DFT results

Fe₈O₉(OH)₆ in C2, transition: Néel / HSE06 fit to orders / mean-field Néel temperature by the fit to orders in HSE06 837 K / Curie-Weiss temperature by the fit to orders in HSE06 -653 K / magnon bandwidth by the fit to orders in HSE06 107 meV / magnon speed by the fit to orders in HSE06 16.4 km/s